First-principles data

DFT-r2SCAN run on Th2Zn17-type Al2Fe15Sm2 [R-3m] finished: average QTAIM atomic volume of Sm = 17.6 Å³, average QTAIM atomic volume of Fe = 14.2 Å³, average QTAIM atomic volume of Al = 10.7 Å³
DFT-r2SCAN run on tetragonal Ge2Ru7Si5 [P4/mmm] finished: E_form = -0.5 eV/atom
DFT-r2SCAN run on CaFeN3 [Cmcm] finished: volume = 13 Å³/atom
AM05 run on Cd2SiO4 [Fddd] finished: computed energy gap = 1.6 eV